Simulation summary

crystal	space group	theory	result
MnPd$_{12}$Bi$_{3}$	P4/mmm	r²SCAN	unit-cell volume 266.2 Å³; number of atoms in the cell 16
La$_{2}$Cu$_{5}$Au$_{5}$	Pmmm	r²SCAN	unit-cell volume 220.9 Å³; number of atoms in the cell 12; volume per atom 18.41 Å³
Ag2ZnSnO4	Pc	SevenNet-0 (machine-learned potential)	unit-cell volume (16 atoms) 251.8 Å³
CsThIr$_{4}$Si$_{4}$	P4/mmm	r²SCAN	unit-cell volume 207.7 Å³; number of formula units Z 1